Simulation summary

- monoclinic PdPt₆Zn₂ (space group #12): r2SCAN states at the Fermi level 0.88 per eV per atom
- tetragonal LuWO₄ (space group #88): HSE06 sizes of the largest moments within atomic spheres (W) 0.38 μB
- tetragonal ThGeSe (space group #139): r2SCAN + spin-orbit coupling (remark: The undoped crystal's own electrons and holes change the coefficient by 10 μV/K or more up to 10²¹ per cm³ at 300 K, up to 10²¹ at 600 K and up to 10²¹ at 900 K, and the second set's often at heavier doping and lower temperature too. Those values hang on the overlap, and on giving electrons and holes the same relaxation time. r2SCAN can close a real gap) undoped Seebeck coefficient (a, 300 K) 47 μV/K, undoped Seebeck coefficient (a, 600 K) 57 μV/K, undoped Seebeck coefficient (a, 900 K) 44 μV/K, undoped Seebeck coefficient (c, 300 K) 4 μV/K, undoped Seebeck coefficient (c, 600 K) 4 μV/K
- tetragonal AgCuAl₂Te₄ (space group #121), n-type carriers: r2SCAN + spin-orbit coupling (remark: The undoped crystal's own electrons and holes change the coefficient by 10 μV/K or more up to 10¹⁸ per cm³ at 900 K, and the second set's often at heavier doping and lower temperature too. Those values hang on the gap, and on giving electrons and holes the same relaxation time. r2SCAN usually makes a gap too narrow. HSE06 gives these bands a gap of 1.30 eV) Seebeck coefficient at 600 K (doping 1e+18 per cm³) -455 μV/K, Seebeck coefficient at 600 K (doping 1e+19 per cm³) -274 μV/K, Seebeck coefficient at 600 K (doping 1e+20 per cm³) -133 μV/K, Seebeck coefficient at 600 K (doping 1e+21 per cm³) -68 μV/K
- trigonal CdHg₃Zn₄S₈ (space group #156): Stillinger-Weber (force field) lowest optical phonon at the zone centre (negative if imaginary) 24.00 cm⁻¹
- hexagonal Sc₁₀Ge₃Si₃ (space group #189): r2SCAN superconducting temperature at other mu star (0.10) 0.00 K, superconducting temperature at other mu star (0.16) 0.00 K
- triclinic YbMoO₄Cl (space group #2): HSE06 calculated band gap 3.53 eV
- monoclinic K₃La₂YO₆ (space group #12): r2SCAN mean Bader charge (K) 0.81 e, mean Bader charge (La) 2.04 e, mean Bader charge (Y) 2.17 e, mean Bader charge (O) -1.44 e
- tetragonal MgSc₂Ni (space group #123): RPA@r2SCAN energy of formation -0.29 eV/atom
- monoclinic PtPd₄Bi (space group #12): r2SCAN+SOC (remark: doubtful: it includes the strain energy of another functional's geometry) energy of formation -0.12 eV/atom
- Tb2SiCl2 (space group P-3m1, trigonal), iron-for-terbium substitution: r2SCAN+rVV10 with HSE06 band edges (remark: 4f levels left out) transition level above valence band (0/-1) 0.15 eV, transition level below conduction band (0/-1) 0.04 eV
- melt-quenched amorphous In–Ga–Zn–O (14.3 at.% In, 14.3 at.% Ga, 14.3 at.% Zn and 57.1 at.% O), phosphorus replacing gallium (P_Ga): HSE06 (remark: this method failed its lab check; a learned potential made the glass; only 2 of 6 sites gave a value) standard deviation over sites of the transition level above valence band (+2/+1) 0.21 eV
- ZrTi4N (space group C2/c): r2SCAN states at the Fermi level per eV per atom of its element (Zr 4d) 0.54, states at the Fermi level per eV per atom of its element (Ti 3d) 0.69, states at the Fermi level per eV per atom of its element (N 2p) 0.051
- hexagonal Hf(101̄0) on cubic PtAl(100): r2SCAN+rVV10 work of separation 3.52 J/m², shortest distance across 2.58 Å, contact potential -0.61 eV
- LaMnN2 (space group Pmmn): r2SCAN shear modulus 93 GPa, Young's modulus 235 GPa
- ZnGeAsP (space group Cc): HSE06 electronic permittivity 10.7, refractive index 3.27, birefringence 0.053, reflectance below the gap 0.283, electronic polarisability 15.4 Å³ per formula unit
- monoclinic Sr₂O₅I(100) surface (space group #5), 4.5 Å film: r2SCAN surface energy 1.13 J/m2
- monoclinic AgNb(PO₄)₂ (space group #12), hole-type charge carriers: r2SCAN + spin-orbit coupling (remark: The holes are so heavy that they may hop rather than move in bands, which the calculation assumes) Seebeck coefficient at 300 K (doping 1e+18 per cm³) 780 μV/K, Seebeck coefficient at 300 K (doping 1e+19 per cm³) 582 μV/K, Seebeck coefficient at 300 K (doping 1e+20 per cm³) 383 μV/K, Seebeck coefficient at 300 K (doping 1e+21 per cm³) 185 μV/K
- Bi₄Sb₄Te₉ (space group #166), randomly mixed alloy: r2SCAN+rVV10 mean nearest neighbour distances (Bi–Bi) 3.05 Å, mean nearest neighbour distances (Bi–Sb) 2.98 Å, mean nearest neighbour distances (Bi–Te) 3.15 Å, mean nearest neighbour distances (Sb–Sb) 2.90 Å, mean nearest neighbour distances (Sb–Te) 3.10 Å
- triclinic C₁₆H₁₇ClO (space group #2): r2SCAN+rVV10 shifted to the HSE06 gap onset of direct absorption at 1 per μm 4.16 eV, calculated onset above band gap 0.09 eV, onset of direct absorption at 10 per μm 4.17 eV, direct absorption at 589 nm 0.00 per μm, efficiency of an ideal solar cell 0.5 μm thick by direct absorption 0.0 %
- orthorhombic Hf₃ZrAl₂ (space group #42): r2SCAN resistivity times mean free path along worst axis 19.5 ×10⁻¹⁶ Ω m²
- orthorhombic HfTiO₄ (hafnium titanate) (space group #19): r2SCAN, of the electrons alone, at long wavelengths birefringence 0.043, refractive index 2.285; vs measured: HfTiO4 (orthorhombic, Pbcn): refractive index = 2.2 (film, at 550 nm, annealed, XPS Hf:Ti 0.38:0.62)
- orthorhombic Mg₂SnO₄ (magnesium orthostannate) (space group #36): HSE06 density 5.149 g/cm³, mean distance to the nearest neighbour 2.050 Å, lattice constant a 3.001 Å, lattice constant b 9.906 Å, lattice constant c 10.04 Å, mean distance from the Sn site to its 6 nearest neighbours 2.073 Å; vs measured: Mg2SnO4 (Fd-3m): density = 4.74 g/cm³
- monoclinic CuGaTeSe (space group #9), iron replacing copper (Fe_Cu): r2SCAN+rVV10 with HSE06 band edges unpaired electrons (charge +1) 4, unpaired electrons (charge 0) 3
- BeB2C2 (space group Pmmn): HSE06 calculated least direct gap 1.68 eV
- Al2Se2IBr (space group Cm): r2SCAN+rVV10 field gradient Vzz (I) 52.3 ×10²¹ V/m², field gradient's asymmetry (I) 0.23, quadrupole coupling size (I) 871 MHz, highest NQR line (I) 258 MHz, field gradient Vzz (Br) 32.0 ×10²¹ V/m², field gradient's asymmetry (Br) 0.12
- trigonal InGa₂N₂As (space group #156), at 10 GPa: PBEsol lowest optical phonon at the zone centre (negative if imaginary) 46.75 cm⁻¹
- orthorhombic Mg₅Au₂Ga (space group #55): r2SCAN states at Fermi level with spin-orbit coupling 0.24 per eV per atom
- orthorhombic Sr₅YIn₆ (space group #71): r2SCAN shear modulus 19.8 GPa, Young's modulus 49.9 GPa, Poisson ratio 0.26, density 5.26 g/cm³, hydrostatic bulk modulus 34.9 GPa, universal anisotropy index 1.7
- BaRh2In5 (space group Immm): r2SCAN mean Bader basin volume (Ba) 28.5 Å³, mean Bader basin volume (Rh) 23.4 Å³, mean Bader basin volume (In) 23.6 Å³
- trigonal Cs₃Cd₂PuCl₉ (space group #164): r2SCAN+U sizes of spin moments (with spin-orbit coupling, Pu) 4.96 μB
- LBO (lithium triborate): optB86b-vdW energy of formation -2.54 eV/atom; vs measured: formation enthalpy = -2335.9 kJ/mol (orthorhombic, 298 K)